Simulation summary

formula  space group  system  functional  remark  result
Ta2Mo2O11  R-3m  conduction electrons  HSE06+SOC  -  maximum power factor divided by relaxation time at 600 K with a Seebeck coefficient magnitude of at least 100 μV/K 12 ×10¹⁰ W/(m K² s)
Ag2MgGeSe4  I-4  holes  HSE06+SOC  -  highest power factor normalised by the relaxation time at 300 K 12 ×10¹⁰ W/(m K² s); highest power factor normalised by the relaxation time at 600 K 29 ×10¹⁰ W/(m K² s); highest power factor normalised by the relaxation time at 900 K 41 ×10¹⁰ W/(m K² s)
CH4LiO3P  P21/c  holes  r2SCAN+SOC  The holes are so heavy that they may hop rather than move in bands, which the calculation assumes  highest power factor normalised by the relaxation time at 300 K 10 ×10¹⁰ W/(m K² s); highest power factor normalised by the relaxation time at 600 K 14 ×10¹⁰ W/(m K² s); highest power factor normalised by the relaxation time at 900 K 15 ×10¹⁰ W/(m K² s)
K2ZrSi3O9  P63/m  holes  r2SCAN+SOC  The holes are so heavy that they may hop rather than move in bands, which the calculation assumes  highest power factor normalised by the relaxation time at 300 K 14 ×10¹⁰ W/(m K² s); highest power factor normalised by the relaxation time at 600 K 20 ×10¹⁰ W/(m K² s); highest power factor normalised by the relaxation time at 900 K 21 ×10¹⁰ W/(m K² s)
delafossite AgAlO2  R-3m  conduction electrons  r2SCAN+SOC  -  highest power factor normalised by the relaxation time at 300 K 4.2 ×10¹⁰ W/(m K² s); highest power factor normalised by the relaxation time at 600 K 12 ×10¹⁰ W/(m K² s); highest power factor normalised by the relaxation time at 900 K 22 ×10¹⁰ W/(m K² s)
HgAl2Te4  I-4  holes  HSE06+SOC  -  maximum power factor divided by relaxation time at 300 K with a Seebeck coefficient magnitude of at least 100 μV/K 6.6 ×10¹⁰ W/(m K² s)
SrZn(OH)4·H2O  P-1  electrons  HSE06+SOC  -  highest power factor normalised by the relaxation time at 300 K 2.8 ×10¹⁰ W/(m K² s); highest power factor normalised by the relaxation time at 600 K 7.9 ×10¹⁰ W/(m K² s); highest power factor normalised by the relaxation time at 900 K 14 ×10¹⁰ W/(m K² s)
Ca2Hf3O8  C2/m  free holes  HSE06+SOC  -  highest power factor normalised by the relaxation time at 300 K 24 ×10¹⁰ W/(m K² s); highest power factor normalised by the relaxation time at 600 K 31 ×10¹⁰ W/(m K² s); highest power factor normalised by the relaxation time at 900 K 32 ×10¹⁰ W/(m K² s)
SnW2O8  P2/c  conduction electrons  r2SCAN+SOC  -  highest power factor normalised by the relaxation time at 300 K 4.7 ×10¹⁰ W/(m K² s); highest power factor normalised by the relaxation time at 600 K 13 ×10¹⁰ W/(m K² s); highest power factor normalised by the relaxation time at 900 K 19 ×10¹⁰ W/(m K² s)
Al5P3Se3  Pmm2  free holes  r2SCAN+SOC  -  highest power factor normalised by the relaxation time at 300 K 7.9 ×10¹⁰ W/(m K² s); highest power factor normalised by the relaxation time at 600 K 16 ×10¹⁰ W/(m K² s); highest power factor normalised by the relaxation time at 900 K 21 ×10¹⁰ W/(m K² s)
Y2AgF7  R-3m  free holes  r2SCAN+SOC  The holes are so heavy that they may hop rather than move in bands, which the calculation assumes  highest power factor normalised by the relaxation time at 300 K 4.2 ×10¹⁰ W/(m K² s); highest power factor normalised by the relaxation time at 600 K 8.1 ×10¹⁰ W/(m K² s); highest power factor normalised by the relaxation time at 900 K 8.6 ×10¹⁰ W/(m K² s)
ZnGa4As4S  R3m  conduction electrons  HSE06+SOC  -  highest power factor normalised by the relaxation time at 300 K 7.4 ×10¹⁰ W/(m K² s); highest power factor normalised by the relaxation time at 600 K 28 ×10¹⁰ W/(m K² s); highest power factor normalised by the relaxation time at 900 K 60 ×10¹⁰ W/(m K² s)
elpasolite Cs2NaScF6  Fm-3m  electrons  HSE06+SOC  The electrons are so heavy that they may hop rather than move in bands, which the calculation assumes  highest power factor normalised by the relaxation time at 300 K 11 ×10¹⁰ W/(m K² s); highest power factor normalised by the relaxation time at 600 K 8.3 ×10¹⁰ W/(m K² s); highest power factor normalised by the relaxation time at 900 K 6.6 ×10¹⁰ W/(m K² s)
Cs2SiS3  C2/m  free holes  r2SCAN+SOC  The holes are so heavy that they may hop rather than move in bands, which the calculation assumes  highest power factor normalised by the relaxation time at 300 K 6.1 ×10¹⁰ W/(m K² s); highest power factor normalised by the relaxation time at 600 K 6.7 ×10¹⁰ W/(m K² s); highest power factor normalised by the relaxation time at 900 K 7.3 ×10¹⁰ W/(m K² s)
K3BAs2  C2/c  electrons  r2SCAN+SOC  -  highest power factor normalised by the relaxation time at 300 K 14 ×10¹⁰ W/(m K² s); highest power factor normalised by the relaxation time at 600 K 34 ×10¹⁰ W/(m K² s); highest power factor normalised by the relaxation time at 900 K 45 ×10¹⁰ W/(m K² s)
Sr2CdTeO6  P21/c  free holes  r2SCAN+SOC  -  highest power factor normalised by the relaxation time at 300 K 12 ×10¹⁰ W/(m K² s); highest power factor normalised by the relaxation time at 600 K 19 ×10¹⁰ W/(m K² s); highest power factor normalised by the relaxation time at 900 K 18 ×10¹⁰ W/(m K² s)
anti-K2NiF4-type Ca4As2O  -  free holes  r2SCAN+SOC  -  highest power factor normalised by the relaxation time at 300 K 5.6 ×10¹⁰ W/(m K² s); highest power factor normalised by the relaxation time at 600 K 19 ×10¹⁰ W/(m K² s); highest power factor normalised by the relaxation time at 900 K 34 ×10¹⁰ W/(m K² s)
RhSbP  P21/c  conduction electrons  r2SCAN+SOC  The undoped crystal's own electrons and holes change the coefficient by 10 μV/K or more up to 10¹⁹ per cm³ at 600 K and up to 10²⁰ at 900 K, and the second set's often at heavier doping and lower temperature too. Those values, of which some even have their sign reversed, hang on the gap, and on giving electrons and holes the same relaxation time. r2SCAN usually makes a gap too narrow. HSE06 gives these bands a gap of 0.71 eV  highest power factor normalised by the relaxation time at 300 K 25 ×10¹⁰ W/(m K² s); highest power factor normalised by the relaxation time at 600 K 65 ×10¹⁰ W/(m K² s); highest power factor normalised by the relaxation time at 900 K 93 ×10¹⁰ W/(m K² s)
BaMg5Si3  Cmcm  free holes  r2SCAN+SOC  The undoped crystal's own electrons and holes change the coefficient by 10 μV/K or more up to 10¹⁹ per cm³ at 300 K, up to 10²⁰ at 600 K and up to 10²⁰ at 900 K, and the second set's often at heavier doping and lower temperature too. Those values, of which some even have their sign reversed, hang on the overlap, and on giving electrons and holes the same relaxation time. r2SCAN can close a real gap. HSE06 gives these bands a gap of 0.07 eV  highest power factor normalised by the relaxation time at 300 K 9.1 ×10¹⁰ W/(m K² s); highest power factor normalised by the relaxation time at 600 K 24 ×10¹⁰ W/(m K² s); highest power factor normalised by the relaxation time at 900 K 39 ×10¹⁰ W/(m K² s)
ordered BeGe0.5Si0.5N2  I-4  conduction electrons  r2SCAN+SOC  -  highest power factor normalised by the relaxation time at 300 K 6.7 ×10¹⁰ W/(m K² s); highest power factor normalised by the relaxation time at 600 K 22 ×10¹⁰ W/(m K² s); highest power factor normalised by the relaxation time at 900 K 41 ×10¹⁰ W/(m K² s)
orthorhombic BaZn2As2  -  conduction electrons  HSE06+SOC  -  highest power factor normalised by the relaxation time at 300 K 3.9 ×10¹⁰ W/(m K² s); highest power factor normalised by the relaxation time at 900 K 23 ×10¹⁰ W/(m K² s)
ordered Ga0.2Al0.8Sb  Imm2  conduction electrons  r2SCAN+SOC  -  highest power factor normalised by the relaxation time at 300 K 17 ×10¹⁰ W/(m K² s); highest power factor normalised by the relaxation time at 600 K 53 ×10¹⁰ W/(m K² s); highest power factor normalised by the relaxation time at 900 K 90 ×10¹⁰ W/(m K² s)
BaGaSbO5  C2/c  conduction electrons  r2SCAN+SOC  -  highest power factor normalised by the relaxation time at 300 K 2.4 ×10¹⁰ W/(m K² s); highest power factor normalised by the relaxation time at 600 K 6.6 ×10¹⁰ W/(m K² s); highest power factor normalised by the relaxation time at 900 K 12 ×10¹⁰ W/(m K² s)
ZrTiO4  P1  electrons  r2SCAN+SOC  The electrons are so heavy that they may hop rather than move in bands, which the calculation assumes  highest power factor normalised by the relaxation time at 300 K 6.8 ×10¹⁰ W/(m K² s); highest power factor normalised by the relaxation time at 600 K 8.5 ×10¹⁰ W/(m K² s); highest power factor normalised by the relaxation time at 900 K 9.5 ×10¹⁰ W/(m K² s)